First-principles data

the Y-Pd-Ga compound Y2PdGa (No. 11) was studied in r2SCAN meta-GGA, where its V/N equals 23.1 Å^3/atom. Within HSE06 hybrid DFT, strontium silver plutonium oxide (Sr2AgPuO6) (No. 12) is found to have a calculated energy gap of 2.10 eV. Within HSE06+D3, Y6BeI12 (P-1) (remark: relaxed again to a volume 10% smaller than its try's) is found to have a highest Γ-point phonon frequency without LO–TO splitting (HSE06) of 497 cm⁻¹, a relative contribution of the most intense peak to the total infrared intensity at the HSE06 level of 28 %, an IR intensity of the strongest mode (HSE06) of 2287 km/mol per formula unit and a HSE06 total integrated infrared absorption intensity per unit volume of 12.13 km/mol per Å³. Within r2SCAN meta-GGA, NaN3 (I4/mcm) is found to have a formation energy of -0.11 eV atom⁻¹. In experiments on NaN3 (R-3m), the formation enthalpy is 5.1 kcal/mol, or 0.0553 eV/atom. strontium vanadium oxide (Sr4V3O10) (No. 71) was studied in HSE06 hybrid DFT, where its magnitude of the largest V magnetic moment within atomic spheres equals 0.79 μB. zinc indium chromium oxide (ZnIn2CrO6) (No. 1) (temp. 300 K) was studied in r²SCAN+U, where its lattice thermal conductivity (κl) along [100] equals 5.1 W/mK, its κL along b equals 5.2 W/mK and its c-axis phonon thermal conductivity kph equals 5.1 W/mK. Within r²SCAN shifted to the HSE06 gap, Lu2GeO5 (No. 62) is found to have a refractive index na at 589 nm of 1.92, a nb(589 nm) of 1.93 and a refractive index nc at 589 nm of 1.93. Zr2Te3Se (No. 164) was studied in r²SCAN+rVV10, where its calculated Eg (with SOC) equals 0.00 eV. cesium potassium silver carbide (CsK2Ag3C6) (No. 12) was studied in r2SCAN meta-GGA, where its mh* (harmonic average over directions) equals 1.009 m₀. Within r²SCAN + spin-orbit coupling, BeGeBr4 (No. 63) is found to have a SOC-induced valence-band spin splitting of 0.00 meV, a VB spin-splitting coefficient α of 0.00 eV Å, a conduction band spin-splitting energy of 0.00 meV and a spin-splitting coefficient α for conduction electrons of 0.00 eV Å. Within r2SCAN meta-GGA, the Fe-Rh-Al compound FeRh2Al3 (No. 123) is found to have a max. atomic moment of 2.14 μB, a magnetization of 0.00 T, an abs((N_↑ − N_↓)/(N_↑ + N_↓)) at EF of 0.00 % and an energetic preference for ferromagnetism over the lowest-lying alternative ordering of -20 meV per magnetic atom. the In-Sn compound InSn4 (No. 71) was studied in r2SCAN meta-GGA, where its worst-axis resistivity scaling figure of merit ρ0 × λ equals 9.62 ×10⁻¹⁶ Ω m². GeAsTe3 (No. 162) was studied in r²SCAN+rVV10, where its V/N equals 30.5 Å^3/atom. Within r2SCAN meta-GGA, the Zr-Co-Ru compound Zr4CoRu3 (No. 123) is found to have a net spin moment of 0.16 μ_B/atom. Holes in cubic antiperovskite Mg3AsN was studied in HSE06 + spin-orbit coupling, where its peak thermoelectric power factor per relaxation time at 300 K equals 5.5 ×10¹⁰ W/(m K² s), its peak thermoelectric power factor per relaxation time at 600 K equals 23 ×10¹⁰ W/(m K² s) and its peak thermoelectric power factor per relaxation time at 900 K equals 54 ×10¹⁰ W/(m K² s). YCl3 (R-3c) was studied in r2SCAN meta-GGA, where its net spin moment equals 0.00 μ_B/atom. Within HSE06 hybrid DFT, Ta2MoSeS5 (Cm) is found to have a magnitude of the largest Mo magnetic moment within atomic spheres of 0.59 μB. Within r²SCAN+rVV10, against HSE06's band edges, a H_i center in N6S5 (No. 15) is found to have a deepest defect level measured from the nearest band edge of 1.46 eV, a donor ionization energy of 1.46 eV, an acceptor level position above Ev of 2.90 eV and a formation energy of interstitial H⁺ with the Fermi level at the valence band maximum of -1.26 eV. Within r2SCAN meta-GGA, strontium protactinium oxide (SrPa4O10) (No. 139) is found to have an average Bader volume per Sr atom of 15.6 Å3, an average Bader volume per Pa atom of 15.8 Å3 and an average Bader volume per O atom of 12.7 Å3. amorphous B0.52Si0.48O1.74 was studied in r²SCAN+rVV10 (remark: a learned potential made the glass), where its harmonic vibrational heat capacity per unit mass at 100 K equals 0.298 J/g·K, its harmonic vibrational heat capacity per unit mass at 150 K equals 0.448 J/g·K, its harmonic vibrational heat capacity per unit mass at 200 K equals 0.580 J/g·K, its harmonic vibrational heat capacity per unit mass at 250 K equals 0.696 J/g·K, its harmonic vibrational heat capacity per unit mass at 300 K equals 0.796 J/g·K and its harmonic vibrational heat capacity per unit mass at 400 K equals 0.958 J/g·K. The (110) face of gadolinium gallium oxide (GdGaO3) (No. 62) (O termination above a half layer of O and Gd) was studied in r2SCAN meta-GGA, where its surface formation energy equals 1.58 J m-2. Within optB88-vdW, cubic Laves phase Co2Ta is found to have a lattice parameter a of 6.710 angstrom. In experiments on it, a = 6.72 Å (β, C15 Cu2Mg type, high-temperature phase). Within MACE-MPA-0 (machine-learned potential), magnesium zinc selenide (MgZn3Se4) (No. 6) (remark: without LO-TO splitting) is found to have a highest phonon wavenumber at q = 0 (without LO–TO splitting) of 274 cm⁻¹. FrHo5S8 (C2/m) was studied in r²SCAN+rVV10 shifted to the HSE06 gap, where its long-wavelength refractive index equals 2.29, its ion-clamped dielectric constant equals 5.23, its refractive index at 589 nm equals 2.40, its long-wavelength Δn equals 0.092, its optical birefringence at 589 nm equals 0.115 and its Abbe coefficient equals 14.